We ran r2SCAN on La2Pt4Ge3P (space group Pm) and found that its g(EF) is 0.50 per eV per atom.